Ba2YSe3 [C2/m] was studied in r2SCAN+rVV10, where its vibrational entropy (50 K) equals 34.8 J/(mol K), its vibrational entropy (100 K) equals 100.8 J/(mol K), its vibrational entropy (200 K) equals 192.0 J/(mol K), its vibrational entropy (298 K) equals 249.0 J/(mol K), its vibrational entropy (600 K) equals 352.2 J/(mol K) and its vibrational entropy (1000 K) equals 428.4 J/(mol K).
MnNi2Cu [#123] was studied in DFT-r2SCAN, where its energy above hull equals 41 meV/atom, its cohesive energy equals 4.24 eV/atom, its states at Fermi level equals 0.72 per eV per atom, its unenhanced Sommerfeld coefficient equals 6.76 mJ/(mol K²) and its density equals 8.56 g/cm³.